Calculated properties

[DFT-r2SCAN] FeSi-type ruthenium monosilicide, neutral missing silicon atom, Si-rich limit: defect formation energy (no ionic relaxation) = 3.40 eV